DFT results

tetragonal YRuIrGa2 (I-4m2, No. 119) by PBEsol → bulk modulus B 140 GPa
trigonal Sc2Pd3Al (P-3m1, No. 164) by PBEsol → bulk modulus B 137 GPa